When PdAu₃Ga₂ (C2/m, monoclinic) is calculated with r2SCAN, the conventional cell volume is 400.3 Å³ and the number of formula units Z is 4.